First-principles data

According to LDA, tetragonal BaPt3P (P4mm, tetragonal) has a unit cell volume of 92.68 Å³ and a number of atoms in the cell of 5.

At the PBEsol level, orthorhombic Mo3WIr2Cu2 (C222, orthorhombic) shows a unit cell volume (16 atoms) of 224.4 Å³.

According to r2SCAN+rVV10, tetragonal AgZn2GaSe4 (I-42m, tetragonal) has a unit cell volume (Z = 2) of 374.7 Å³.

At the r²SCAN level, Mg4Rh3Ag (I4/mmm) shows a unit cell volume (16 atoms) of 245.4 Å³ and a volume per atom of 15.34 Å³.

According to revTPSS, rhombohedral YIrH6 (R-3m, rhombohedral) has a unit cell volume (hexagonal axes, Z = 3) of 197.6 Å³.

At the r²SCAN level, rhombohedral In3VO6 (R-3, rhombohedral) shows a unit cell volume (hexagonal axes, Z = 6) of 743.4 Å³.

According to SevenNet-l3i5 (machine-learned potential), rhombohedral Sc4Cu3 (R-3m, rhombohedral) has a unit cell volume (hexagonal axes) of 405.0 Å³, a number of formula units Z of 3 and a volume per atom of 19.29 Å³.

According to r²SCAN, protoenstatite (magnesium metasilicate) has a unit cell volume (Z = 8) of 430.0 Å³.

According to r²SCAN, BaIr12B6 (R-3m) has a unit cell volume (hexagonal axes, 57 atoms) of 750.1 Å³.

At the r2SCAN+U level, orthorhombic BaMnO(BO3) (Pnma, orthorhombic) shows a unit cell volume of 357.3 Å³, a number of atoms in the cell of 28 and a volume per atom of 12.76 Å³.

At the rMS-RPBEl level, Pt3ZrO (Pm-3m) shows a unit cell volume (Z = 1) of 78.43 Å³.

At the RPBE level, rock-salt cadmium(II) telluride shows a unit cell volume of 236.3 Å³, a number of atoms in the cell of 8 and a volume per atom of 29.54 Å³.

According to PET-OMAD-S (machine-learned potential), InTe (Fm-3m) has a unit cell volume (8 atoms) of 232.3 Å³.

According to BLYP, HfPtSn (F-43m) has a unit cell volume (Z = 4) of 272.0 Å³.

At the LDA level, ReSSe (P63mc) shows a unit cell volume (6 atoms) of 106.0 Å³.

At the r²SCAN level, monoclinic Ti2GeSi3 (Cm, monoclinic) shows a unit cell volume of 173.4 Å³ and a number of formula units Z of 2.